First-principles data

Crystal; Symmetry; Case; Method; Remark; Result; experimental value
AgCuIn2Te4; I-42m; -; HSE06 with spin–orbit coupling; -; "undoped Seebeck coefficient (300 K) -609 μV/K; undoped Seebeck coefficient (600 K) -307 μV/K; undoped Seebeck coefficient (900 K) -212 μV/K"; -
IrPt2Cu; #166; -; r²SCAN; -; "plasma frequency 6.08 eV; rms Fermi velocity 4.68 ×10⁵ m/s; resistivity times mean free path 7.11 ×10⁻¹⁶ Ω m²; lowest plasma frequency 4.18 eV; highest plasma frequency 6.83 eV; resistivity times mean free path along best axis 5.68 ×10⁻¹⁶ Ω m²"; -
SrCa2SnO; P4/mmm; -; r²SCAN; -; "elastic constant (C11) 106 GPa; elastic constant (C12) 36.9 GPa; elastic constant (C13) 23.7 GPa; elastic constant (C33) 123 GPa; elastic constant (C44) 44.9 GPa; elastic constant (C66) 61.3 GPa"; -
Zn6Sb; #123; -; r²SCAN; -; "interband ε2 (3 eV) 17; interband ε2 (5 eV) 2.8"; -
VIn3O6; #146; ISPIN = 1; GGA-PBEsol; -; "lattice constant a 5.457 Å; lattice constant c 14.01 Å; density 6.773 g/cm³; mean distance to the nearest neighbour 2.019 Å"; -
amorphous Ge33Si19Se48; -; -; r2SCAN+D3; a learned potential made the glass; computed gap without tail states 1.506 eV; -
CoPtAl2; #225; -; r²SCAN; -; "states at Fermi level with spin-orbit coupling 0.20 per eV per atom; cohesive energy with spin-orbit coupling 5.06 eV/atom"; -
diindium tritelluride; #9; -; r2SCAN+rVV10; -; distance to the next valence band 0.25 eV; -
Co2Se2ICl; #25; -; r2SCAN+rVV10; -; volume 21.4 Å³ per atom; -
Cd4SSeTe2; #160; -; r²SCAN; -; formation energy -0.64 eV per atom; -
Y2PS; #166; -; r²SCAN; -; "superconducting temperature at other mu star (0.10) 0.00 K; superconducting temperature at other mu star (0.16) 0.00 K"; -
C12H18ClIrO; #2; -; r2SCAN+rVV10; -; "electron density of states mass 5.9 m_e; effective density of conduction states at 300 K 3.6e+20 per cm³; distance to the next conduction band 0.01 eV; hole mass 12 m_e; hole density of states mass 10 m_e; effective density of valence states at 300 K 8.2e+20 per cm³"; -
Na3YBi2Se6; #12; -; HSE; -; "computed least direct gap 2.65 eV; computed band gap with spin-orbit coupling 1.75 eV; computed least direct gap with spin-orbit coupling 2.03 eV"; -
Ba2SnI6; #12; fixed Sr2SnI6 cell; mTASK; -; computed smallest direct gap 3.523 eV; -
Fe6CoRh; P4/mmm; -; r²SCAN; -; "reflectance (450 nm) 52 %; reflectance (550 nm) 59 %; reflectance (633 nm) 59 %; reflectance (650 nm) 59 %"; -
Sr6SnO8; #225; point defect O_i, growth conditions giving the lowest defect formation energy; r2SCAN with HSE06 band edges; -; formation energy with Fermi level in mid gap 1.37 eV; -
Li2LaInO4; #121; -; HSE; -; computed band gap 4.66 eV; -
Pd12CuAu6; #148; -; r²SCAN; -; "mean Bader charge (Pd) 0.03 e; mean Bader charge (Cu) 0.30 e; mean Bader charge (Au) -0.10 e"; -
LiMg3Ga; Cmcm; -; Meep, on r2SCAN; -; "wire-grid extinction ratio at 365 nm 26.8 dB; wire-grid transmittance at 365 nm 81 %"; -
ZrAl8C7; R-3m; at 600 K; r²SCAN; -; "median speed (heat carriers along the worst direction) 4.7 km/s; median lifetime (heat carriers along the worst direction) 12 ps"; -
TaV3Ga2C2; #156; -; WC; -; density of states within about 0.2 eV of the Fermi level 0.558 states/eV per atom; -
glassy SnO2–SiO2–In2O3 (71.9 mol% SnO2, 24 mol% SiO2, 4.2 mol% In2O3); -; -; r2SCAN+rVV10; "a learned potential made the glass; this method failed its lab check; its conductivities tend to be low"; "Allen-Feldman thermal conductivity at 300 K 0.645 W/(m K); thermal diffusivity at 300 K 0.286 mm²/s"; -
Co2Si(101)/hexagonal BN(0001); -; -; r2SCAN+rVV10; this method failed a lab check: work of separation; work of separation 0.587 J/m²; -
WCoPt2; #139; -; r²SCAN; -; "interband ε2 (0.5 eV) 59; interband ε2 (0.75 eV) 48; interband ε2 (1 eV) 44; interband ε2 (1.25 eV) 37; interband ε2 (1.5 eV) 31; interband ε2 (2 eV) 30"; -
AuCu3-type ThSn3; -; -; r²SCAN; -; "mean Bader basin volume (Th) 24.2 Å³; mean Bader basin volume (Sn) 27.5 Å³"; -
Ni3Rh2; #71; -; r²SCAN; -; "states at the Fermi level per eV per atom of its element (Ni 3d) 0.91; states at the Fermi level per eV per atom of its element (Rh 4d) 0.85"; -
Mg3CaO4; #47; -; r²SCAN; -; bulk modulus 151 GPa; -
Mg2La2Ag3AuIn2; #5; -; GGA-PBEsol; without LO-TO splitting; highest zone-center phonon frequency 245 cm⁻¹; -
brownmillerite Sr2In2O5; #46; point defect In_i; r2SCAN with HSE06 band edges; -; "transition level above valence band (+1/0) 2.28 eV; transition level below conduction band (+1/0) 0.03 eV"; -
Al2B3; R-3m; spin-orbit: if heavy; r2SCAN with the coupling to phonons; -; Sommerfeld coefficient γ in r2SCAN, with any correction for spin-orbit coupling 2.88 mJ/(mol K²); -
potassium ferrate(VI); #62; -; r2SCAN+U; -; "energy above hull 73 meV/atom; density 2.89 g/cm³"; density 2.829 g/cm³
Ba3Gd2O7; #139; -; r²SCAN; -; "percent change of axes for 1 percent of volume (a) 0.34; percent change of axes for 1 percent of volume (c) 0.32"; -